Computed values

When tetragonal MnNi₂Cu [P4/mmm] is calculated with r2SCAN meta-GGA, the frozen-geometry energy gain of ferromagnetic over antiparallel order is 51.4 meV per magnetic atom, the change in E_AFM − EFM per 1% volume expansion is -0.58 meV per magnetic atom, the excess volume ΔV/V of the FM configuration over the antiparallel configuration is -0.35 % and the ratio of local moment magnitudes in the ferromagnetic state to those in the antiferromagnetic state is 1.20.